Simulation summary

1. glassy Co44Fe38Ta11Zr7: r2SCAN (remark: a learned potential made the glass; some cells are partly ordered; this method failed its lab check) vibrational thermal conductivity at 300 K 0.70 W/(m K)
2. glassy Co81Zr19: r2SCAN (remark: a learned potential made the glass; this method failed its lab check) vibrational thermal conductivity at 300 K 0.81 W/(m K)
3. glassy Co42Fe38B20: r2SCAN (remark: a learned potential made the glass; this method failed its lab check) vibrational thermal conductivity at 300 K 0.93 W/(m K)
4. glassy Ni84P16: r2SCAN (remark: a learned potential made the glass; this method failed its lab check) vibrational thermal conductivity at 300 K 0.97 W/(m K)
5. glassy Co81B14W5: r2SCAN (remark: a learned potential made the glass; this method failed its lab check) vibrational thermal conductivity at 300 K 0.86 W/(m K)
6. glassy Co73B15Ga12: r2SCAN (remark: a learned potential made the glass; this method failed its lab check) vibrational thermal conductivity at 300 K 0.90 W/(m K)
7. glassy Fe68B14Ga12Zr6: r2SCAN (remark: a learned potential made the glass; this method failed its lab check) vibrational thermal conductivity at 300 K 0.82 W/(m K)
8. glassy Fe68B23Nb9: r2SCAN (remark: a learned potential made the glass; this method failed its lab check) vibrational thermal conductivity at 300 K 0.83 W/(m K)